| formula | symmetry | theory | result |
|---|---|---|---|
| TaVPd2 | No. 99 | vdW-DF3-opt1 | cell volume 60.47 Å³; number of formula units Z 1 |
| ZrNb2Mo | No. 65 | HSE | cell volume (8 atoms) 147.2 Å³ |
| AgBiTe2 | R-3m | r²SCAN | cell volume (hexagonal axes) 355.9 Å³; number of atoms in the cell 12 |
| MgSnSe3 | No. 70 | r2SCAN+rVV10 | cell volume (80 atoms) 1971 Å³; volume per atom 24.64 Å³ |
| KVCl6 | No. 82 | r2SCAN+rVV10 | cell volume 424.5 Å³; number of formula units Z 2 |
| RhAgAuZn3 | No. 139 | GGA-PBEsol | cell volume (24 atoms) 348.3 Å³ |
| LuPt3Ge | P4mm | HSE | cell volume (Z = 1) 92.30 Å³ |
| CuGa2PS2 | No. 119 | r2SCAN+D3(BJ)-ATM | cell volume (12 atoms) 227.5 Å³; volume per atom 18.96 Å³ |